{"compound": "monoclinic Na15Ag(CN2)8", "space_group": "Cm", "method": "DFT (r2SCAN)", "energy gain upon hole self-trapping [eV]": 0.89, "single-particle level of the hole polaron measured from the VBM [eV]": 1.91}